GGA-PBEsol run on SnPb₃Te₄ (space group R-3m) finished: unit-cell volume (hexagonal axes) = 788.2 Å³, number of formula units Z = 3
r2SCAN+rVV10 run on RbF·H₂O (space group Pnma) finished: unit-cell volume (Z = 4) = 269.0 Å³
r²SCAN run on HfSrRb₂O₄ (space group I-4) finished: unit-cell volume (16 atoms) = 352.6 Å³
r²SCAN run on TiCuLa₂O₆ (space group P2₁/m) finished: unit-cell volume = 248.6 Å³, number of formula units Z = 2, volume per atom = 12.43 Å³
GFN1-xTB (tight binding) run on Ga₅P₂As₂Sb (space group I-4m2) finished: unit-cell volume = 486.4 Å³, number of atoms in the cell = 20
rVV10 run on CoRh3O8 (space group R-3m) (remark: doubtful) finished: unit-cell volume (hexagonal axes) = 411.1 Å³, number of atoms in the cell = 36, volume per atom = 11.42 Å³
r²SCAN run on CrCuKF₆ (space group P-1) finished: unit-cell volume (18 atoms) = 255.8 Å³
SevenNet-0 (machine-learned potential) run on Al₂Co₃V (space group P4/mmm) finished: unit-cell volume (6 atoms) = 70.78 Å³
r2SCANh run on ZrGeO₄ (space group I4₁/a) finished: unit-cell volume (Z = 4) = 249.4 Å³, volume per atom = 10.39 Å³
r2SCAN+D4 run on AsCl2F7 (space group P1) finished: unit-cell volume = 178.4 Å³, number of atoms in the cell = 10, volume per atom = 17.84 Å³
PET-OMAD-S (machine-learned potential) run on MgCdZnTe3 (space group P3m1) finished: unit-cell volume = 190.9 Å³, number of formula units Z = 1
SevenNet-0+D3(BJ) (machine-learned potential) run on In₂CaO₄ (space group P2₁/m) finished: unit-cell volume = 200.8 Å³, number of formula units Z = 2, volume per atom = 14.34 Å³